First-principles data

hexagonal NbSe₂(0001) on orthorhombic CuSbS₂(001) / r2SCAN+rVV10 / minimum distance across the interface d_min 3.21 Å / interfacial dipole energy 1.34 eV